Simulation summary

With r²SCAN, we obtain for Zr2CrAl3 [#194] a L* (CIELAB colour) of 77, a CIE 1976 a* coordinate of 4, a CIELAB b* of 2 and a CIELAB chroma C* of 5.
With r²SCAN, we obtain for CrMnPtGa [#216] an average atomic basin volume of chromium from Bader analysis of 11.8 Å³, an average atomic basin volume of manganese from Bader analysis of 11.3 Å³, an average atomic basin volume of platinum from Bader analysis of 21.4 Å³ and an average atomic basin volume of gallium from Bader analysis of 13.1 Å³.
Calculations on Ti3MnFe2 [#123] with PET-OMat-S (machine-learned potential) yield a volume of 13.0 Å³/atom.
With r²SCAN, we obtain for Ta3NbSi2 [#65] a D_calc of 11.91 g cm⁻³, an energy relative to the most stable decomposition products of 14 meV atom⁻¹, a cohesive energy per atom of 7.22 eV/atom and a density of states at the Fermi energy of 0.50 per eV per atom.
Calculations on VCoNi2 [#123] with r²SCAN yield a ħω_p of 3.62 eV, a r.m.s. Fermi speed of 3.01 ×10⁵ m/s, a product of electrical resistivity ρ and carrier mean free path λ of 13.8 ×10⁻¹⁶ Ω m², an ωp,min of 3.48 eV, a max. plasma freq. of 3.89 eV and a ρ0λ along the best axis of 12.7 ×10⁻¹⁶ Ω m².
With HSE06 + spin-orbit coupling, we obtain for BaPd2P4 [I4/mmm] a thermoelectric power of the undoped crystal at room temperature of 24 μV/K, a thermoelectric power of the undoped crystal at 600 K of 37 μV/K and a thermoelectric power of the undoped crystal at 900 K of 37 μV/K.
Calculations on zinc metavanadate [#60] (T = 600 K) with r²SCAN yield a median MFP of heat-carrying phonons of 5.2 nm, a median group speed of heat-conducting phonon modes of 3.3 km/s and a thermal-conductivity-weighted median phonon lifetime of 1.4 ps.
Calculations on Pd8Ga2Ge [#71] with r²SCAN yield a 4s-projected electron count per Ge site in the occupied bands of 1.4, a barycentre of the filled part of the Ge 4s band referenced to the Fermi energy of -9.22 eV, a 4p-projected electron count per Ge site in the occupied bands of 2.5 and a barycentre of the filled part of the Ge 4p band referenced to the Fermi energy of -4.43 eV.